rev-vdW-DF2 gives trigonal Bi3TeS2 in P-3m1, no. 164 an atomic volume of 29.9 Å³/atom. r2SCAN+rVV10 gives triclinic Cs4PoO4 in P-1, no. 2 an atomic volume of 25.9 Å³/atom. r2SCAN+rVV10 gives tetragonal InAuCl4 in I-4, no. 82 an atomic volume of 27.2 Å³/atom. r2SCAN+rVV10 gives tetragonal SnLaOSe2 in P4/nmm, no. 129 an atomic volume of 23.6 Å³/atom.